Computed values

Within r2SCAN+rVV10 with HSE06 band edges, P4mm PbTiO3(210) on I4/mmm BaO2(001) is found to have a band offset VBM(film) − VBM(substrate) of 0.34 eV and a band offset CBM(film) − CBM(substrate) of -0.66 eV.
Within r2SCAN+rVV10 with HSE06 band edges, Fm-3m CaTe(100) on Fm-3m Ar(100), fit 2 is found to have a band offset VBM(film) − VBM(substrate) of 6.55 eV and a band offset CBM(film) − CBM(substrate) of -1.84 eV.